DFT results

trigonal Al6GaBAs8 (No. 156) was studied in GGA-PBE, where its volume of the unit cell (Z = 1) equals 358.9 Å³ and its volume per atom equals 22.43 Å³.
PtSi (I4/mmm) was studied in r2SCAN meta-GGA, where its volume of the unit cell equals 157.9 Å³, its number of formula units Z equals 4 and its volume per atom equals 19.74 Å³.
Within r2SCAN+rVV10, trigonal SrZnSbO (No. 156) is found to have a volume of the unit cell of 92.04 Å³ and a number of formula units Z of 1.
Within HSE06 hybrid DFT, pyrochlore Nd2Pt2O7 is found to have a volume of the unit cell of 1118 Å³ and a number of atoms in the cell of 88.
Within HISS, orthorhombic WAs (No. 63) is found to have a volume of the unit cell of 370.7 Å³, a number of formula units Z of 12 and a volume per atom of 15.45 Å³.
Within r2SCAN meta-GGA, TiMoN2 (Amm2) is found to have a volume of the unit cell of 156.5 Å³, a number of atoms in the cell of 16 and a volume per atom of 9.784 Å³.
Within r2SCAN+U, Ti2VO5 (Cmcm) is found to have a volume of the unit cell (32 atoms) of 370.9 Å³.
Within PET-OMAD-S (machine-learned potential), monoclinic Cd3ZnS4 (No. 12) is found to have a volume of the unit cell of 299.2 Å³, a number of formula units Z of 2 and a volume per atom of 18.70 Å³.
Within r2SCAN meta-GGA, cubic MnBiO3 (No. 221) is found to have a volume of the unit cell (Z = 1) of 58.06 Å³.
monoclinic LaInZnTeSe2 (No. 6) was studied in PET-OMAD-S (machine-learned potential), where its volume of the unit cell equals 361.5 Å³ and its number of formula units Z equals 2.
Within r2SCAN meta-GGA, orthorhombic CaMg2Au (No. 63) is found to have a volume of the unit cell of 381.8 Å³ and a number of formula units Z of 4.
Within r2SCAN meta-GGA, orthorhombic YMg2Au (No. 63) is found to have a volume of the unit cell of 364.2 Å³ and a number of formula units Z of 4.